Calculated properties

## TiSiC2 [R3m], +0.5% strain applied along the [0001] axis
PBEsol results
computed smallest direct gap: 1.341 eV

## NiSe5 [Cmmm]
r²SCAN with spin–orbit coupling results
orbital moments (spins along c, Ni): 0.028 μB

## TiMnAs [Pnma]
r2SCAN results
field gradient Vzz (Ti): -1.66 ×10²¹ V/m²
field gradient's asymmetry (Ti): 0.17
quadrupole coupling size (Ti): 9.90 MHz
highest NQR line (Ti): 2.12 MHz
field gradient Vzz (Mn): 2.14 ×10²¹ V/m²
field gradient's asymmetry (Mn): 0.73

## CaNi2As2 [P4/nmm], (001) in-plane biaxial strain of -4.5%
r2SCAN results
volume: 15.5 Å³ per atom

## CuAu-ordered InGaP2 [P-4m2], at 300 K
r2SCAN results
frequency below which heat is carried (50%): 60 cm-1
frequency below which heat is carried (90%): 101 cm-1

## NaCl-type scandium monoselenide, (001) in-plane biaxial strain of -2%
HSE06 results
computed band gap: 0.00 eV

## Mo0.625W0.375O3 [P21/c], randomly mixed alloy
HSE06 results
computed band gap with spin-orbit coupling: 2.76 eV
computed gap bowing: 0.24 eV

## AgAlGeSe4 [I-4], at 600 K
r²SCAN+rVV10 results
lattice thermal conductivity: 0.89 W/(m K)
isotopically pure lattice thermal conductivity: 0.89 W/(m K)
lattice thermal conductivity in 100 nm grains: 0.67 W/(m K)
lattice thermal diffusivity: 0.55 mm²/s
isochoric heat capacity: 1.60 MJ/(m³ K)
heat capacity weighted anharmonic linewidth percent of frequency: 5.4

## Cs2AgSb [Cmcm]
r²SCAN+rVV10 results
mean Bader charge (Cs): 0.69 e
mean Bader charge (Ag): -0.34 e
mean Bader charge (Sb): -1.05 e

## gamma-trititanium pentaoxide
a test of r²SCAN+U's magnetic order (no splitting calculated) results
remark: not an altermagnet
mean altermagnetic splitting in HSE06: 0.000 eV

## Hf3P4 [R-3m]
HISS results
lowest optical phonon at the zone centre (negative if imaginary): -47.77 cm⁻¹

## C12H16CdN2O8 [C2/m]
r²SCAN+rVV10 results
nearest neighbours (H–O): 0.98 Å
nearest neighbours (H–C): 1.08 Å
nearest neighbours (C–O): 1.26 Å
nearest neighbours (N–C): 1.33 Å
nearest neighbours (C–C): 1.39 Å
nearest neighbours (N–Cd): 2.31 Å